Computed values

Calculations on ScThS$_{3}$ in Cmcm with DFT-r2SCAN yield a unit cell volume (Z = 4) of 429.8 Å³.
With DFT-r2SCAN, we obtain for Mg6InSn in P-6m2 a unit cell volume (Z = 1) of 177.4 Å³ and a volume per atom of 22.17 Å³.
With DFT-HSE06, we obtain for Rb2SnBr5Cl in I4mm a unit cell volume (18 atoms) of 632.8 Å³.
With r2SCAN+rVV10, we obtain for GeAs$_{2}$O$_{7}$ in P2$_{1}$ a unit cell volume of 257.6 Å³, a number of formula units Z of 2 and a volume per atom of 12.88 Å³.
With r2SCAN+rVV10, we obtain for Li$_{6}$Zn$_{2}$In$_{4}$Ga$_{8}$Se$_{12}$S$_{5}$ in P3m1 a unit cell volume of 845.5 Å³ and a number of atoms in the cell of 37.
With DFT-r2SCAN, we obtain for InPd in Pm-3m a unit cell volume of 34.89 Å³ and a number of atoms in the cell of 2.
Calculations on Mg4SSe3 in R3m with LDA+U yield a unit cell volume (hexagonal axes) of 585.8 Å³ and a number of atoms in the cell of 24.
With DFT-r2SCAN, we obtain for SrGaAlO4 in P21 a unit cell volume (Z = 4) of 395.4 Å³.
With DFT-r2SCAN, we obtain for t-HfO$_{2}$ a unit cell volume (Z = 2) of 66.54 Å³ and a volume per atom of 11.09 Å³.
With r2SCAN+rVV10, we obtain for Hf$_{2}$Bi in C2/m a unit cell volume (Z = 4) of 277.8 Å³ and a volume per atom of 23.15 Å³.
With DFT-PBE, we obtain for SrAg$_{2}$As$_{2}$ in I4/mmm a unit cell volume of 226.9 Å³ and a number of atoms in the cell of 10.
With DFT-PBEsol, we obtain for FeB in Cmcm a unit cell volume of 62.70 Å³ and a number of atoms in the cell of 8.
Calculations on MnAu$_{5}$ in Cmmm with r2SCAN+rVV10 yield a unit cell volume (Z = 2) of 203.0 Å³.
With GFN1-xTB (tight binding), we obtain for GaAlP$_{2}$ in Pmm2 a unit cell volume of 263.3 Å³, a number of formula units Z of 3 and a volume per atom of 21.94 Å³.
With DFT-r2SCAN, we obtain for IrPt2NiAl4 in Cmmm a unit cell volume (Z = 2) of 216.0 Å³.
Calculations on Ru3Co6Ag5 in P3m1 with SevenNet-0 (machine-learned potential) yield a unit cell volume of 198.3 Å³ and a number of atoms in the cell of 14.
Calculations on Ca2TlN in Cmcm with DFT-r2SCAN yield a unit cell volume of 354.2 Å³, a number of formula units Z of 4 and a volume per atom of 22.14 Å³.
With MACE-MPA-0+D3(BJ) (machine-learned potential), we obtain for Mg3CdZn2S6 in P3m1 a unit cell volume of 262.4 Å³ and a number of atoms in the cell of 12.
Calculations on CaEuSn$_{4}$ in P2/m with DFT-r2SCAN yield a unit cell volume (6 atoms) of 185.6 Å³.
Calculations on NbCu$_{4}$ in I4/m with r2SCAN+rVV10 yield a unit cell volume of 126.9 Å³ and a number of formula units Z of 2.
Calculations on Ga4AlAsP2Sb2 in Cm with PET-OMAD-S+D3(BJ) (machine-learned potential) yield a unit cell volume of 458.7 Å³, a number of formula units Z of 2 and a volume per atom of 22.94 Å³.
With SevenNet-l3i5+D3(BJ) (machine-learned potential), we obtain for RbH$_{8}$GaN$_{4}$ in P4/n a unit cell volume of 287.5 Å³, a number of atoms in the cell of 28 and a volume per atom of 10.27 Å³.
With PET-OMAD-S (machine-learned potential), we obtain for SrTiIrGa in F$\bar{4}$3m a unit cell volume (Z = 4) of 280.9 Å³.
With DFT-r2SCAN, we obtain for TaCrC in P4/mmm a unit cell volume of 107.5 Å³ and a number of formula units Z of 3.
With r2SCAN+U, we obtain for FeTi$_{2}$TaO$_{8}$ in Cmmm a unit cell volume (24 atoms) of 259.2 Å³ and a volume per atom of 10.80 Å³.
With GFN1-xTB (tight binding), we obtain for SnGe3Si8 in C2 a unit cell volume (Z = 2) of 557.4 Å³.
Calculations on CuHg$_{3}$ in Fm$\bar{3}$m with DFT-PBEsol yield a unit cell volume of 308.8 Å³, a number of formula units Z of 4 and a volume per atom of 19.30 Å³.
Calculations on 9R-BaGeO$_{3}$ in R$\bar{3}$m with DFT-PBEsol yield a unit cell volume (hexagonal axes, 45 atoms) of 581.8 Å³.
With DFT-PBEsol, we obtain for α-PbF$_{2}$ a unit cell volume (Z = 4) of 188.8 Å³ and a volume per atom of 15.73 Å³.
With DFT-r2SCAN, we obtain for Ge$_{5}$Si$_{4}$C in Imm2 a unit cell volume (Z = 2) of 383.7 Å³.
With DFT-r2SCAN, we obtain for Pd2LuLi in P4/mmm a unit cell volume of 66.88 Å³, a number of atoms in the cell of 4 and a volume per atom of 16.72 Å³.
Calculations on LiNb$_{2}$AgO$_{6}$ in R32 with DFT-PBEsol yield a unit cell volume (hexagonal axes) of 339.5 Å³, a number of formula units Z of 3 and a volume per atom of 11.32 Å³.